Compound  Symmetry  Theory  Result
CdK2GeSe4  I-42m, #121  DFT-HSE06  unit cell volume (Z = 2) 453.4 Å³
cinnabar-type mercury(II) selenide  -  PET-OMat-S+D3(BJ) (machine-learned potential)  unit cell volume 155.4 Å³; number of formula units Z 3
PbGeAs2  I-42d, #122  HISS  unit cell volume 419.1 Å³; number of formula units Z 4
OsTi5As2  I4/mcm, #140  DFT-PBE  unit cell volume (Z = 4) 518.1 Å³; volume per atom 16.19 Å³
Mg2NiCu5  P4/mmm  DFT-r2SCAN  unit cell volume (Z = 1) 101.5 Å³; volume per atom 12.69 Å³
GaZnYO4  P4/nbm, #125  DFT-r2SCAN  unit cell volume (Z = 2) 179.2 Å³
GaKGeSeS3  P1, #1  DFT-r2SCAN  unit cell volume (7 atoms) 188.5 Å³
Sr2ZrTiO6  C2/m  DFT-HSE06  unit cell volume 256.1 Å³; number of formula units Z 2